r2SCAN predicts that Hf2Ni3CuGa2 in P3m1 has an energy of formation of -0.56 eV/atom.
r2SCAN gives LiMnPuO6 in P-31c a site moments (Mn) of 2.39 μB, a site moments (Pu) of 1.30 μB and a site moments (O) of -0.05 μB.
r2SCAN+rVV10 predicts that non-crystalline Zr16Hf12.8Mg6.8O64.4 (remark: a learned potential made the glass) has a density of 6.730 g/cm³, a Young's modulus of 145.429 GPa, a mean coordination of the cations of 6.168, a mean bond length of 2.107 Å and a formation energy of -3.580 eV/atom.
r2SCAN predicts that Cu4Au4Ga in I4/mmm has a field gradient Vzz (Cu) of 0.10 ×10²¹ V/m², a quadrupole coupling size (Cu) of 0.513 MHz, a highest NQR line (Cu) of 0.260 MHz, a field gradient Vzz (Ga) of -0.79 ×10²¹ V/m² and a field gradient's asymmetry (Ga) of 0.00.
PBEsol+DMFT predicts that Mg7CuO8 in P4/mmm has a largest lasting moment of a d shell in the paramagnet of 0.920 μB and a largest instantaneous moment of a d shell of 0.960 μB.
r2SCAN+rVV10 predicts that C16H14CuI2N2O5 in P-1 has an other spins edge below the valence band top of 0.00 eV and an other spins edge above the conduction band bottom of 0.58 eV.
r2SCAN predicts that CdAl4As4S in R3m has a band centre from the valence band top (filled shells, As 4p) of -2.40 eV, an electrons per atom (filled shells, S 3p) of 5.1 and a band centre from the valence band top (filled shells, S 3p) of -3.18 eV.
HSE06 predicts that Cd2ZrO4 in P4322 has an energy of formation of -2.12 eV/atom.
r2SCAN+D3(BJ)+SOC predicts that YZrN2 in R-3m has a volume of 13.0 Å³/atom.
r2SCAN gives K-dawsonite (potassium aluminum carbonate hydroxide) an electrons per atom (filled shells, K 3p) of 6.0, a band centre from the valence band top (filled shells, K 3p) of -11.17 eV, an electrons per atom (filled shells, Al 3p) of 0.7, a band centre from the valence band top (filled shells, Al 3p) of -4.88 eV, an electrons per atom (filled shells, H 1s) of 0.3 and a band centre from the valence band top (filled shells, H 1s) of -6.11 eV.
r2SCAN predicts that PaFe4P12 in Im-3 has an other spins edge below the valence band top of 0.73 eV and an other spins edge above the conduction band bottom of 0.14 eV.
r2SCAN gives CaPd3Bi2 in C2/m an absorption of a small sphere in water (400 to 700 nm) of 20 μm²/μm³ and an absorption of a small sphere in water (700 to 1350 nm) of 6.4 μm²/μm³.
r2SCAN+U predicts that K2NiF6 in Fm-3m has a vibrational free energy (50 K) of 52 meV/atom, a vibrational free energy (100 K) of 49 meV/atom, a vibrational free energy (200 K) of 34 meV/atom, a vibrational free energy (298 K) of 11 meV/atom, a vibrational free energy (600 K) of -99 meV/atom and a vibrational free energy (1000 K) of -301 meV/atom.
r2SCAN with hybrid band edges gives a 4H-SiC channel with an amorphous Al0.6Mg0.4O0.95N0.24 dielectric (remark: a learned potential made the glass; this method failed a lab check: barrier for electrons) an electron barrier of 0.314 eV.
r2SCAN+U gives langbeinite-type Rb2Mn2(SO4)3 an energy above hull of 0.0 meV/atom and a density of 3.53 g/cm³. Experiment gives Rb2Mn2(SO4)3 (P213) a density of 3.542 g/cm³ (langbeinite, X-ray density).
r2SCAN predicts that Ca3SeF3 in R-3 has a static permittivity of 10.8.
r2SCAN+rVV10 predicts that Li8Zn2As2Se3 in R-3m has a density of 3.62 g/cm³, an energy above competing phases of 18 meV/atom and a cohesive energy of 3.12 eV/atom.
r2SCAN+U gives Cr5O2(PO4)2 in P-1 an elastic constant (C45) of 8.5 GPa, an elastic constant (C46) of 3.5 GPa and an elastic constant (C56) of -0.6 GPa.
r2SCAN predicts that NiCu4Zn3 in C2/m has a volume of 12.0 Å³/atom.
HSE06 gives the (11-20) Hf3ZrC2Sn2 surface in P3m1 (8.3 Å thick film) a calculated band gap of 0.00 eV.
r2SCAN predicts that Ca6FeCrN6 in Amm2 has a calculated band gap of 0.51 eV.
r2SCAN gives CaRuO4 in Pbcn a log moment slope with log volume of -0.41 and a hydrostatic bulk modulus of 78.8 GPa.
r2SCAN gives MgRh2Ge in P4/mmm a field gradient Vzz (Mg) of -0.99 ×10²¹ V/m², a field gradient's asymmetry (Mg) of 0.00, a quadrupole coupling size (Mg) of 4.79 MHz, a highest NQR line (Mg) of 1.44 MHz, a field gradient Vzz (Rh) of 3.27 ×10²¹ V/m² and a field gradient's asymmetry (Rh) of 0.77.
r2SCAN+rVV10 predicts that tetragonal NbP (101)/orthorhombic Ag2SO4 (011) (remark: this method failed a lab check: work of separation) has a work of separation of 1.75 J/m².